Calculated properties

formula	symmetry	method	theoretical absolute deviation of the optical gap from 3.1 eV [eV]
Na2CaH4	Cmmm	derived from G0W0 with the Bethe-Salpeter equation (from r2SCAN)	0.12